Simulation summary

| Formula | Symmetry | Theory | Result |
|---|---|---|---|
| Ga3AsSb2 | Imm2 | r²SCAN | unit cell volume (Z = 2) 320.6 Å³ |
| Cd2SnSiP4 | I-4, No. 82 | SevenNet-l3i5 (machine-learned potential) | unit cell volume 383.2 Å³; number of formula units Z 2; volume per atom 23.95 Å³ |